Simulation summary

DFT (r2SCAN) run on KNaSe3 (space group Cmc2_1) finished: theoretical bandgap energy = 0.83 eV
DFT (PBEsol) run on Ti3Ru4Ni2Al3 (space group P3m1) finished: theoretical bandgap energy = 0.00 eV
hybrid DFT (HSE06) run on YSc3C2 (space group R-3m) finished: theoretical bandgap energy = 0.00 eV
r2SCAN+rVV10 run on RbKZn2AsP (space group P3m1) finished: theoretical bandgap energy = 0.91 eV
DFT (r2SCAN) run on Mg3Ni2Al (space group Fd-3m) finished: theoretical bandgap energy = 0.00 eV
hybrid DFT (HSE06) run on C12H12CrO6 (space group R3) finished: theoretical bandgap energy = 4.40 eV
hybrid DFT (HSE06) run on PbTi2SnO6 (space group Amm2), +3.6% biaxial strain in the (001) plane finished: theoretical bandgap energy = 2.18 eV
hybrid DFT (HSE06) run on LiMoOsAl (space group F-43m) finished: theoretical bandgap energy = 0.00 eV